{"compound": "Ag2CdGeSe2S2", "space_group": "P1", "method": "r²SCAN", "formation enthalpy [eV per atom]": -0.42}
{"compound": "Nb3NiB7", "space_group": "Cmcm", "method": "r²SCAN", "formation enthalpy [eV per atom]": -0.60}
{"compound": "intermetallic Ru4IrNiAl6", "space_group": "#99", "method": "LDA", "remark": "doubtful: it includes the strain energy of another functional's geometry", "formation enthalpy [eV per atom]": -0.72}
{"compound": "GaSc4N5", "space_group": "R-3m", "method": "r²SCAN+rVV10", "remark": "doubtful: it includes the strain energy of another functional's geometry", "formation enthalpy [eV per atom]": -1.88}
{"compound": "CaVxFe1−xO3 (x = 0.25)", "space_group": "#62", "system": "substitutionally disordered alloy", "method": "r²SCAN+U", "formation enthalpy [eV per atom]": -2.46}
{"compound": "Mg2Co3As", "space_group": "R-3m", "method": "SevenNet-0 (machine-learned potential)", "formation enthalpy [eV per atom]": -0.21}
{"compound": "Ti2Ir2Au2Al", "space_group": "Immm", "method": "r²SCAN", "formation enthalpy [eV per atom]": -0.72}
{"compound": "Hf2IrPdSi2 (hafnium iridium palladium silicide)", "space_group": "#14", "method": "PET-OMat-S (machine-learned potential)", "formation enthalpy [eV per atom]": -1.01}
{"compound": "Rb4PuO5 (rubidium plutonium oxide)", "space_group": "#87", "method": "r²SCAN", "formation enthalpy [eV per atom]": -2.13}
{"compound": "zinc-blende SnSi", "method": "r²SCAN", "formation enthalpy [eV per atom]": 0.15}
{"compound": "Y4RhCl5 (yttrium rhodium chloride)", "space_group": "#12", "method": "r²SCAN+rVV10", "formation enthalpy [eV per atom]": -1.97}
{"compound": "Mo2Ga", "space_group": "I4/mmm", "method": "r²SCAN", "formation enthalpy [eV per atom]": -0.08}
{"compound": "Sr3Mg8V(PO4)8", "space_group": "P-3", "method": "PBE0", "formation enthalpy [eV per atom]": -2.80}
{"compound": "BaAsO3", "space_group": "#225", "method": "r²SCAN", "formation enthalpy [eV per atom]": -2.06}
{"compound": "intermetallic SrMg6Ag2", "space_group": "#123", "method": "r²SCAN", "formation enthalpy [eV per atom]": -0.12}
{"compound": "HfRu2Sb2 (hafnium ruthenium antimonide)", "space_group": "#139", "method": "PBEsol", "formation enthalpy [eV per atom]": 0.10}
{"compound": "K2Ir3O8 (potassium iridium oxide)", "space_group": "#12", "method": "r²SCAN", "formation enthalpy [eV per atom]": -1.13}
{"compound": "SrCuF4", "space_group": "Cmcm", "method": "PBEsol", "formation enthalpy [eV per atom]": -2.67}
{"compound": "C32H26O6", "space_group": "#2", "method": "r²SCAN+rVV10", "formation enthalpy [eV per atom]": -0.16}
{"compound": "TbTmGeI2", "space_group": "#156", "method": "r²SCAN+rVV10", "formation enthalpy [eV per atom]": -1.42}
{"compound": "Sn4Pb2STe5", "space_group": "#156", "method": "MACE-MPA-0 (machine-learned potential)", "formation enthalpy [eV per atom]": -0.36}
{"compound": "WMoB2 (tungsten molybdenum boride)", "space_group": "#109", "method": "r²SCAN", "formation enthalpy [eV per atom]": -0.46}
{"compound": "Pb2GeSi7", "space_group": "#160", "method": "PBEsol", "formation enthalpy [eV per atom]": 0.27}
{"compound": "Sr4Ti4O11 (strontium titanium oxide)", "space_group": "#38", "method": "r²SCAN+U", "formation enthalpy [eV per atom]": -3.31}